formula  space group  theory  volume of the conventional unit cell (Z = 2) [Å³]
TiW  Cmmm  r2SCAN+rVV10  63.35